Calculated properties

[GLLB-SC] Tl2HfBr6 in C2/m: calculated smallest direct gap = 5.059 eV